Calculated properties

hexagonal Au2InGa2 [P63/mmc, hexagonal] | DFT-r2SCAN | superconducting gap: 0.061 meV | London penetration depth: 36 nm | coherence length: 2400 nm | Sommerfeld coefficient with phonon enhancement: 5.5 mJ/(K² mol of formula units) | states of both spins at Fermi level: 0.32 per eV per atom | plasma energy: 6.6 eV
tetragonal Ta4NbW [P4/mmm, tetragonal] | DFT-r2SCAN | superconducting gap: 0.83 meV | gap spread: 38 % | London penetration depth: 37 nm | coherence length: 82 nm | Sommerfeld coefficient with phonon enhancement: 26 mJ/(K² mol of formula units) | states of both spins at Fermi level: 1.04 per eV per atom
CrB-type HfNi | PBEsol with spin–orbit coupling | superconducting gap: 0.017 meV | London penetration depth: 62 nm | coherence length: 3400 nm | Sommerfeld coefficient with phonon enhancement: 3.8 mJ/(K² mol of formula units) | states of both spins at Fermi level: 0.58 per eV per atom | plasma energy: 3.8 eV
trigonal Zr10Ge6C [P-31m, trigonal] | DFT-r2SCAN | superconducting gap: 0.024 meV | London penetration depth: 98 nm | coherence length: 1900 nm | Sommerfeld coefficient with phonon enhancement: 24 mJ/(K² mol of formula units) | states of both spins at Fermi level: 0.43 per eV per atom | plasma energy: 2.3 eV
orthorhombic Y5Ge4 [Cmce, orthorhombic] | DFT-r2SCAN | superconducting gap: 0.15 meV | gap spread: 100 % | London penetration depth: 110 nm | coherence length: 310 nm | Sommerfeld coefficient with phonon enhancement: 13 mJ/(K² mol of formula units) | states of both spins at Fermi level: 0.40 per eV per atom
cubic LiPtGa2 [Fm-3m, cubic] | DFT-r2SCAN | superconducting gap: 0.12 meV | London penetration depth: 33 nm | coherence length: 1400 nm | Sommerfeld coefficient with phonon enhancement: 3.0 mJ/(K² mol of formula units) | states of both spins at Fermi level: 0.21 per eV per atom | plasma energy: 7.3 eV
hexagonal Ti5Ge3C [P63/mcm, hexagonal] | DFT-r2SCAN | superconducting gap: 0.17 meV | gap spread: 50 % | London penetration depth: 90 nm | coherence length: 210 nm | Sommerfeld coefficient with phonon enhancement: 19 mJ/(K² mol of formula units) | states of both spins at Fermi level: 0.60 per eV per atom
rhombohedral Sc4PdPt2Zn [R-3m, rhombohedral] | PBEsol with spin–orbit coupling | superconducting gap: 0.12 meV | London penetration depth: 62 nm | coherence length: 460 nm | Sommerfeld coefficient with phonon enhancement: 17 mJ/(K² mol of formula units) | states of both spins at Fermi level: 0.59 per eV per atom | plasma energy: 3.9 eV